Calculated properties

[r²SCAN] HfNb6Mo5 in P-3m1: density = 9.83 g/cc, E_coh = 6.17 eV/atom, N(E_F) = 0.81 per eV per atom
[r²SCAN] AgCuAuInBi2 in Pmm2, m/n superlattice, m = 1, n = 1: density = 10.47 g/cc, mean nearest-neighbour (NN) spacing = 2.805 Å, a-axis lattice constant = 4.613 Å, b lattice parameter = 4.636 Å, cell length c = 6.686 Å, average bond length from Au to its 8 closest atoms = 2.909 Å
[r2SCAN+rVV10] CsSnTe2 in P-1: density = 4.85 g/cc, energy relative to competing phases = 42 meV atom⁻¹, E_coh = 3.00 eV/atom
[r2SCAN+rVV10] amorphous In95Ge5 oxide (remark: a learned potential made the glass): density = 6.78 g/cc
[r2SCAN+rVV10] amorphous Al88Ti12 oxide (remark: a learned potential made the glass): density = 3.298 g/cc, E-modulus = 166.942 GPa, mean cation coordination number = 4.733, mean bond length = 1.829 Å, E_form = -3.239 eV/atom
[r2SCAN+rVV10] YTh2As2Se in Immm: density = 8.37 g/cc, energy relative to competing phases = 26 meV atom⁻¹, E_coh = 6.06 eV/atom, N(E_F) = 0.56 per eV per atom
[r2SCAN+rVV10] a-Ge5As23Se72 (remark: a learned potential made the glass): density = 4.33 g/cc
[r2SCAN+rVV10] a-(SiO2)0.544(Al2O3)0.183(MgO)0.272 (remark: a learned potential made the glass): density = 2.681 g/cc, E-modulus = 94.658 GPa, mean cation coordination number = 4.322, mean bond length = 1.787 Å, E_form = -3.043 eV/atom
[r²SCAN] TlFeS2 in C2/m: density = 5.49 g/cc [experimental value: TlFeS2 (raguinite): density = 6.29 g/cm³ (calculated from measured cell)]
[r²SCAN] Li2BiCu4O8 in I4/mmm: density = 5.21 g/cc, energy relative to competing phases = 73 meV atom⁻¹, E_coh = 3.96 eV/atom, N(E_F) = 0.16 per eV per atom
[r2SCAN+rVV10] a-Ge23Sb23Se54 (remark: a learned potential made the glass): density = 4.94 g/cc
[r²SCAN] Mg4Mn4Sn3Ge in I4mm: density = 5.062 g/cc, mean nearest-neighbour (NN) spacing = 2.749 Å, a-axis lattice constant = 5.994 Å, cell length c = 13.62 Å, average bond length from Sn to its 4 closest atoms = 2.785 Å
[r2SCAN+rVV10] Na4CuSc2In3ZrS12 in P21/m: density = 3.77 g/cc, energy relative to competing phases = 23 meV atom⁻¹, E_coh = 4.38 eV/atom
[r2SCAN+rVV10] Ta3Sb4 in I-43d: density = 11.41 g/cc, energy relative to competing phases = 655 meV atom⁻¹, E_coh = 4.73 eV/atom, N(E_F) = 1.09 per eV per atom
[r²SCAN] BeSiN2 in Pmc21: density = 3.26 g/cc, energy relative to competing phases = 6 meV atom⁻¹, E_coh = 5.90 eV/atom [experimental value: BeSiN2 (wurtzite, P63mc): density = 3.24 g/cm³ (X-ray density)]
[r2SCAN+rVV10] amorphous Ge29Sb7Te64 (remark: a learned potential made the glass): density = 5.47 g/cc
[r²SCAN] BaPb2S3 in Immm: density = 6.231 g/cc, mean nearest-neighbour (NN) spacing = 3.005 Å, a-axis lattice constant = 4.323 Å, b lattice parameter = 6.138 Å, cell length c = 13.02 Å, average distance from the Ba site to its 6 nearest neighbors = 3.123 Å
[r2SCAN+rVV10] a-(Al2O3)0.739(HfO2)0.261 (remark: a learned potential made the glass): density = 4.47 g/cc
[r2SCAN+rVV10] a-(SnO2)0.524(In2O3)0.152(GeO2)0.256(Ga2O3)0.067 (remark: a learned potential made the glass): density = 6.145 g/cc, E-modulus = 118.186 GPa, mean cation coordination number = 5.471, mean bond length = 2.034 Å, E_form = -1.775 eV/atom
[r²SCAN] Hf6Rh7Ga16 in Fm-3m: density = 10.5 g/cc
[r²SCAN] Ba2NiZn3Si2 in P3m1: density = 5.360 g/cc, mean nearest-neighbour (NN) spacing = 2.666 Å, a-axis lattice constant = 4.189 Å, cell length c = 11.94 Å, average distance from the Zn site to its 6 nearest neighbors = 2.617 Å
[r2SCAN+rVV10] CuAu2GeP2 in Pc: density = 9.00 g/cc, energy relative to competing phases = 75 meV atom⁻¹, E_coh = 3.88 eV/atom, N(E_F) = 0.11 per eV per atom
[r²SCAN] BaCe2O2Te2 in I4/mmm: density = 6.43 g/cc, energy relative to competing phases = 55 meV atom⁻¹, E_coh = 5.73 eV/atom
[r²SCAN] Zr3NbC4 in R-3m: density = 6.85 g/cc, energy relative to competing phases = 7 meV atom⁻¹, E_coh = 7.67 eV/atom, N(E_F) = 0.25 per eV per atom